- KGeTe$_{3}$ in No. 2: r²SCAN unit cell volume 371.3 Å³, number of atoms in the cell 10
- YCuSe$_{2}$ in No. 166: rev-vdW-DF2 unit cell volume (hexagonal axes) 347.9 Å³, number of formula units Z 3
- Zr$_{2}$S in No. 164: r²SCAN unit cell volume (Z = 1) 60.98 Å³
- Mn$_{3}$Fe$_{3}$Pt$_{2}$Ni$_{4}$ in No. 10: GGA-PBEsol unit cell volume 146.1 Å³, number of formula units Z 1, volume per atom 12.18 Å³
- Ga$_{3}$Te$_{4}$ in No. 227: GGA-PBE cell volume V (Z = 8) 1659 Å³, volume per atom 29.62 Å³
- K$_{2}$CuAuCl$_{6}$ in No. 139: r²SCAN unit cell volume 514.5 Å³, number of atoms in the cell 20, volume per atom 25.73 Å³
- CoBiTe in No. 31: r²SCAN conventional cell volume 133.7 Å³, number of formula units Z 2
- Hf$_{2}$ZrNbO$_{8}$ in No. 25: GGA-PBE unit-cell volume (Z = 1) 134.2 Å³, volume per atom 11.18 Å³
- tetragonal perovskite BaTiO$_{3}$: SCAN cell volume V (5 atoms) 64.53 Å³, volume per atom 12.91 Å³
- Li$_{5}$AsTe in No. 166: r²SCAN+rVV10 unit cell volume (hexagonal axes) 785.8 Å³, number of atoms in the cell 42, volume per atom 18.71 Å³
- HgZnPt$_{2}$F$_{12}$ in No. 2: GGA-PBE conventional cell volume 228.0 Å³, number of atoms in the cell 16
- Sb4Te3 in R-3m: PET-OMat-S (machine-learned potential) unit-cell volume (hexagonal axes) 706.7 Å³, number of atoms in the cell 21